Task: estimate the r²SCAN result for SrCaPd2In4 in Amm2.
Answer: volume 23.6 Å³ per atom